C54 TiSi2 [Fddd, #70]
functional: HSE06 hybrid DFT
cell volume: 332.9 Å³
number of atoms in the cell: 24
volume per atom: 13.87 Å³

Ba2SiS4 [Ama2, #40]
functional: r2SCAN meta-GGA
unit-cell volume: 801.5 Å³
number of formula units Z: 4